First-principles data

Y2Ir3PdGa4 [P-4m2] by r²SCAN -> cell volume V (Z = 1) 179.5 Å³
VWTi2Si4 [Pmm2] by SevenNet-l3i5 (machine-learned potential) -> cell volume V (8 atoms) 116.5 Å³
AlInGa2O6 [Cm] by MACE-MPA-0 (machine-learned potential) -> cell volume V 229.8 Å³, number of formula units Z 2
TlLu2SCl5 [P-1] by GGA-PBE -> cell volume V (Z = 2) 536.9 Å³
Ta2Nb2CN3 [Cmm2] by GGA-PBE -> cell volume V (Z = 2) 177.2 Å³
MgCePt2P2 [P-3m1] by r²SCAN -> cell volume V 108.4 Å³, number of formula units Z 1
SrPd [Cmcm] by vdW-DF2 -> cell volume V 235.8 Å³, number of formula units Z 4, volume per atom 29.47 Å³
Ta3SeS5 [P31m] by r2SCAN+rVV10 -> cell volume V 179.5 Å³, number of formula units Z 1
Ba2TaMoO6 [Fm-3m] by r2SCAN+U -> cell volume V (Z = 4) 558.0 Å³
Sr2MgOsO6 [Fm-3m] by MACE-MPA-0 (machine-learned potential) -> cell volume V (40 atoms) 507.8 Å³, volume per atom 12.70 Å³
C12H22CdN4O14 [P-1] by r2SCAN+rVV10 -> cell volume V 468.0 Å³, number of atoms in the cell 53
Mo2Al [P-3m1] by EAM (force field) -> cell volume V 50.17 Å³, number of formula units Z 1, volume per atom 16.72 Å³
Ca3Al2Si3O12 [Ia-3d] by PBE0 -> cell volume V 1662 Å³, number of formula units Z 8, volume per atom 10.39 Å³
ferruccite (NaBF4) [Cmcm] by PET-MAD-S 1.6 (machine-learned potential) -> cell volume V (Z = 4) 277.7 Å³
δ-YH2 [Fm-3m] by PET-OMat (a learned potential that was trained on PBE), at its own relaxed structure and not DFT's -> cell volume V (Z = 4) 141.1 Å³
Lu5Sn3 [P63/mcm] by GGA-PBE -> cell volume V 424.5 Å³, number of formula units Z 2, volume per atom 26.53 Å³
L12 NbRh3 by revPBE -> cell volume V 59.64 Å³, number of formula units Z 1
Cu5Ag5Sn2 [Pmmm] by r²SCAN -> cell volume V (12 atoms) 188.9 Å³
C5H9F4Hg2NO2 [P1] by rVV10 -> cell volume V 480.8 Å³, number of formula units Z 2, volume per atom 10.45 Å³
ZnSnO3 [R32] by rigid-ion Morse (force field) -> cell volume V (hexagonal axes, Z = 6) 334.3 Å³
LaZn2 [P6/mmm] by GGA-PBEsol -> cell volume V (Z = 1) 64.24 Å³, volume per atom 21.41 Å³
TaCrAlC [P63mc] by GGA-PBEsol -> cell volume V 100.4 Å³, number of atoms in the cell 8
Li3PSe4 [I-42m] by MACE-MPA-0 (machine-learned potential) -> cell volume V (16 atoms) 386.5 Å³
NaAu4Cd2 [I4/mmm] by r²SCAN -> cell volume V 279.4 Å³, number of atoms in the cell 14
Ir7Pt [R-3m] by r2SCAN+rVV10 -> cell volume V (hexagonal axes) 341.0 Å³, number of atoms in the cell 24
KAuTe [P63/mmc] by r2SCAN+rVV10 -> cell volume V (Z = 2) 182.0 Å³
WGe2Ru [Fm-3m] by PET-OMAD-S (machine-learned potential) -> cell volume V (16 atoms) 229.0 Å³
Cd4ZnTe5 [P1] by GGA-PBEsol -> cell volume V 328.5 Å³, number of formula units Z 1
ilmenite-type ZnSiO3 [R-3] by rigid-ion Morse (force field) -> cell volume V (hexagonal axes) 272.1 Å³, number of formula units Z 6
Au6Ag5Sn [C2/m] by r²SCAN -> cell volume V 428.8 Å³, number of formula units Z 2
La3Ag3Bi4 [I-43d] by r²SCAN -> cell volume V (40 atoms) 1130 Å³
Ba2Sn(OH)8 [P21/c] by r²SCAN -> cell volume V 418.8 Å³, number of atoms in the cell 38, volume per atom 11.02 Å³